Simulation summary

SrLaTi$_2$O$_6$ (space group P4/mmm) by PBEsol → unit cell volume (10 atoms) 119.1 Å³, volume per atom 11.91 Å³
TiAu5 (space group P-62m) by OFR2 → unit cell volume 100.8 Å³, number of formula units Z 1, volume per atom 16.80 Å³
TiBr2 (space group P-3m1) by BEEF-vdW → cell volume (Z = 1) 85.92 Å³
NaCl-type tin(II) selenide by PBE → unit cell volume 221.9 Å³, number of atoms in the cell 8